Computed values

At the r2SCAN meta-GGA level, Sc₂Pt₉Sb (P4/mmm) shows a states at the Fermi level per eV per atom of its element (Sc 3d) of 0.15, a states at the Fermi level per eV per atom of its element (Pt 5d) of 0.55, a states at the Fermi level per eV per atom of its element (Sb 5s) of 0.004 and a states at the Fermi level per eV per atom of its element (Sb 5p) of 0.17.
At the r2SCAN meta-GGA level, ZrMnIr2 (P4/mmm) shows a states at the Fermi level per eV per atom of its element (Zr 4d) of 0.20, a states at the Fermi level per eV per atom of its element (Mn 3d) of 0.20 and a states at the Fermi level per eV per atom of its element (Ir 5d) of 0.23.
According to r2SCAN meta-GGA, Pd₅Cu₅Au₂ (C2/m) has a states at the Fermi level per eV per atom of its element (Pd 4d) of 0.42, a states at the Fermi level per eV per atom of its element (Cu 3d) of 0.13 and a states at the Fermi level per eV per atom of its element (Au 5d) of 0.10.
At the r2SCAN meta-GGA level, Zr3Cu4Ge4 (Immm) shows a states at the Fermi level per eV per atom of its element (Zr 4d) of 1.14, a states at the Fermi level per eV per atom of its element (Cu 3d) of 0.10, a states at the Fermi level per eV per atom of its element (Ge 4s) of 0.017 and a states at the Fermi level per eV per atom of its element (Ge 4p) of 0.14.
At the r2SCAN meta-GGA level, ZrCo₆Zn₅ (Cmmm) shows a states at the Fermi level per eV per atom of its element (Zr 4d) of 0.25, a states at the Fermi level per eV per atom of its element (Co 3d) of 0.80 and a states at the Fermi level per eV per atom of its element (Zn 3d) of 0.024.
According to r2SCAN meta-GGA, Ti₄MnCo (P4/mmm) has a states at the Fermi level per eV per atom of its element (Ti 3d) of 0.92, a states at the Fermi level per eV per atom of its element (Mn 3d) of 0.62 and a states at the Fermi level per eV per atom of its element (Co 3d) of 0.32.
At the r2SCAN meta-GGA level, V₂Mo₃Cr₂ (C2/m) shows a states at the Fermi level per eV per atom of its element (V 3d) of 0.37, a states at the Fermi level per eV per atom of its element (Mo 4d) of 0.26 and a states at the Fermi level per eV per atom of its element (Cr 3d) of 0.27.
According to r2SCAN meta-GGA, PtCu₂Au₃ (C2/m) has a states at the Fermi level per eV per atom of its element (Pt 5d) of 0.34, a states at the Fermi level per eV per atom of its element (Cu 3d) of 0.13 and a states at the Fermi level per eV per atom of its element (Au 5d) of 0.085.
At the r2SCAN meta-GGA level, ordered Hf₀.₅Ti₀.₅N (P4/mmm) shows a states at the Fermi level per eV per atom of its element (Hf 5d) of 0.33, a states at the Fermi level per eV per atom of its element (Ti 3d) of 1.01 and a states at the Fermi level per eV per atom of its element (N 2p) of 0.11.
At the r2SCAN meta-GGA level, CaLaRu₂Si₄ (Pm) shows a states at the Fermi level per eV per atom of its element (Ca 3d) of 0.24, a states at the Fermi level per eV per atom of its element (La 5d) of 0.45, a states at the Fermi level per eV per atom of its element (La 4f) of 0.063, a states at the Fermi level per eV per atom of its element (Ru 4d) of 0.44 and a states at the Fermi level per eV per atom of its element (Si 3p) of 0.18.
According to r2SCAN meta-GGA, La₂Mg₄CoPt (Amm2) has a states at the Fermi level per eV per atom of its element (La 5d) of 0.93, a states at the Fermi level per eV per atom of its element (La 4f) of 0.11, a states at the Fermi level per eV per atom of its element (Co 3d) of 0.47 and a states at the Fermi level per eV per atom of its element (Pt 5d) of 0.12.
According to r2SCAN meta-GGA, HfTiSn (P4/nmm) has a states at the Fermi level per eV per atom of its element (Hf 5d) of 0.64, a states at the Fermi level per eV per atom of its element (Ti 3d) of 0.67, a states at the Fermi level per eV per atom of its element (Sn 5s) of 0.003 and a states at the Fermi level per eV per atom of its element (Sn 5p) of 0.094.